Task: estimate the DFT (r2SCAN) result for N5Nb4V (space group I4/mmm) (remark: doubtful).
Answer: volume of the unit cell 209.2 Å³ and number of atoms in the cell 20

Q: What does DFT (r2SCAN) give for CoCsS3SiZr3 (space group R-3m)?
A: The unit-cell volume (hexagonal axes, Z = 6) is 1105 Å³ and the volume per atom is 20.46 Å³.

Task: estimate the DFT (r2SCAN) result for Li3AlGe (space group R3m).
Answer: unit cell volume (hexagonal axes) 232.2 Å³ and number of formula units Z 3

Task: estimate the SevenNet-l3i5 (machine-learned potential) result for Ag2InSb (space group Pmmm).
Answer: volume of the unit cell (4 atoms) 93.11 Å³ and volume per atom 23.28 Å³

Q: What does r²SCAN+D3(BJ) give for AuGaSSe (space group P3m1)?
A: The volume of the unit cell is 89.46 Å³, the number of atoms in the cell is 4 and the volume per atom is 22.37 Å³.

Task: estimate the r²SCAN+rVV10 result for AsI6Sb (space group R3).
Answer: unit cell volume (hexagonal axes) 939.8 Å³ and number of atoms in the cell 24

Q: What does PBE+D3(BJ) give for HfSe4Sn (space group P2/m)?
A: The unit cell volume is 151.2 Å³ and the number of formula units Z is 1.

Task: estimate the r²SCAN+rVV10 result for AlAsSe2Zn2 (space group Imm2).
Answer: cell volume V (Z = 2) 270.2 Å³ and volume per atom 22.52 Å³

Task: estimate the DFT (PBEsol) result for Br3Cl3Cs2Pu (space group P1).
Answer: conventional cell volume (Z = 1) 306.1 Å³ and volume per atom 34.01 Å³

Task: estimate the r²SCAN+rVV10 result for BeCsGeLiP4 (space group I-4).
Answer: volume of the unit cell 363.0 Å³, number of atoms in the cell 16 and volume per atom 22.69 Å³

Task: estimate the DFT (PBEsol) result for cesium (space group Im-3m).
Answer: unit cell volume 217.0 Å³, number of atoms in the cell 2 and volume per atom 108.5 Å³

Task: estimate the MACE-MPA-0 (machine-learned potential) result for Mn2STe (space group P3m1).
Answer: unit cell volume 80.43 Å³ and number of formula units Z 1

Q: What does hybrid DFT (HSE06) give for Ag2TeY2 (space group P-6m2)?
A: The unit-cell volume (5 atoms) is 133.3 Å³ and the volume per atom is 26.66 Å³.

Q: What does PET-OMat-S (machine-learned potential) give for BRe3 (space group Cmcm)?
A: The unit cell volume is 201.4 Å³, the number of atoms in the cell is 16 and the volume per atom is 12.59 Å³.

Task: estimate the DFT (r2SCAN) result for Se3SrY2 (space group P-3m1).
Answer: volume of the unit cell (Z = 1) 155.1 Å³

Q: What does MACE-MPA-0+D3(BJ) (machine-learned potential) give for Hg7Se2Te5 (space group Cm)?
A: The unit cell volume is 944.4 Å³ and the number of formula units Z is 2.